DFT results

[MACE-MPA-0 (machine-learned potential)] In4AlAs3Sb2 (space group R3m): volume of the conventional unit cell (hexagonal axes) = 925.9 Å³, number of atoms in the cell = 30
[LDA] B2 IrAl (space group #221): volume of the conventional unit cell (2 atoms) = 26.41 Å³
[SevenNet-l3i5 (machine-learned potential)] LiSbO3 (space group #148): volume of the conventional unit cell (hexagonal axes, Z = 6) = 353.0 Å³
[LDA] InAlGa2As4 (space group I-4): volume of the conventional unit cell (16 atoms) = 375.3 Å³